Computed values

Sr<sub>2</sub>ThHfP<sub>4</sub> (P2/m, monoclinic) was studied in r2SCAN+rVV10, where its mean Bader basin volume (Sr) equals 19.0 Å³, its mean Bader basin volume (Th) equals 21.6 Å³, its mean Bader basin volume (Hf) equals 14.4 Å³ and its mean Bader basin volume (P) equals 31.6 Å³.

Within r2SCAN+rVV10 with HSE06 band edges, a F-for-O substitution (F<sub>O</sub>) in Rb<sub>2</sub>K<sub>2</sub>OI<sub>2</sub> (I4/mmm, tetragonal) (remark: further charges may be stable) is found to have a transition level above valence band (+1/0) of 2.30 eV and a transition level below conduction band (+1/0) of 0.14 eV.

Within MACE-MPA-0 (machine-learned potential), a neutral vacancy on the Zn sublattice (V<sub>Zn</sub>) (site 1 of 3) in Cd<sub>3</sub>Zn<sub>3</sub>S<sub>5</sub>Se (P1, triclinic) (24-atom supercell, elemental reference states) is found to have a defect formation energy of 2.8 eV.

Within r2SCAN+rVV10, glassy Te<sub>40</sub>Ge<sub>29</sub>Se<sub>26</sub>As<sub>5</sub> (remark: a learned potential made the glass) is found to have a density of 4.923 g/cm³, a Young's modulus of 18.3 GPa, a mean coordination of 2.67, a mean bond length of 2.548 Å and a formation energy of -0.0350 eV/atom.

Within DFT-HSE06, the B-Ga pair (B<sub>Mg</sub>–Ga<sub>Mg</sub>) in MgO (Fm-3m, cubic) is found to have a binding energy (positive if they attract) (Fermi level at the valence band's top) of 0.02 eV, a binding energy (positive if they attract) (Fermi level at mid-gap) of 0.02 eV and a binding energy (positive if they attract) (between neutral defects) of 1.44 eV.

NbV<sub>4</sub>Mo<sub>3</sub> (Pmmm, orthorhombic) was studied in DFT-r2SCAN, where its field gradient Vzz (Nb) equals -2.41 ×10²¹ V/m², its field gradient's asymmetry (Nb) equals 0.51, its quadrupole coupling size (Nb) equals 18.6 MHz and its highest NQR line (Nb) equals 3.04 MHz.

Within DFT-r2SCAN, LaMgNi<sub>2</sub>Zn<sub>2</sub> (P-3m1, trigonal) is found to have a colour CIELAB (L*) of 83, a colour CIELAB (a*) of 1, a colour CIELAB (b*) of 7 and a colour CIELAB (C*) of 7.

HfTaNb<sub>2</sub>C<sub>4</sub> (P2/m, monoclinic) was studied in DFT-r2SCAN, where its absorption of a small sphere in water (400 to 700 nm) equals 20 μm²/μm³ and its absorption of a small sphere in water (700 to 1350 nm) equals 7.3 μm²/μm³.

Pr3Lu3CrSbTe (P-62m) was studied in r2SCAN+DMFT at 600 K with a fixed double counting, paramagnetic (remark: 4f levels left out; 4f moments left out), where its paramagnet's gap by DMFT equals 0.0 eV, its mass enhancement by DMFT equals 1.39 and its instantaneous local moment by DMFT equals 2.71 μB.

a (001)-oriented LuRu<sub>3</sub>O<sub>9</sub> surface (P2<sub>1</sub>/m, monoclinic) (terminated by 2 O over 2 O and Ru<sub>2</sub>O, from the bulk band edges) was studied in DFT-r2SCAN, where its surface ionization energy equals 7.0 eV.

Within r2SCAN+rVV10, Fr<sub>2</sub>LiBiI<sub>6</sub> (Fm-3m, cubic) is found to have a highest NQR line (I) of 193 MHz.

Sc on Ca's site in CaSc2TiO6 (R3) (in the growth that favours it most) was studied in r2SCAN with HSE06 band edges (remark: further charges may be stable; Its formation energy is below zero at every Fermi level, so either the crystal takes up this defect in bulk, or a competing phase that would limit it isn't listed), where its formation energy with Fermi level at valence band top (charge +1) equals -4.26 eV.

Within DFT-HSE06, CaAg<sub>6</sub>F<sub>8</sub> (R-3, rhombohedral) is found to have a calculated least direct gap of 2.49 eV, a calculated band gap with spin-orbit coupling of 2.36 eV and a calculated least direct gap with spin-orbit coupling of 2.36 eV.

Within DFT-r2SCAN, Pr2Zr2O7 (Fd-3m) is found to have a rms displacement along one axis at 0 K (Pr) of 0.036 Å, a rms displacement along one axis at 0 K (Zr) of 0.033 Å and a rms displacement along one axis at 0 K (O) of 0.057 Å.

a (100)-oriented CaPd<sub>4</sub>As<sub>2</sub> surface (P4<sub>2</sub>/mnm, tetragonal) was studied in DFT-r2SCAN, where its work function equals 3.3 eV.

ScHf2Zr3N6 (C2/m) was studied in DFT-r2SCAN, where its states at the Fermi level equals 0.27 per eV per atom.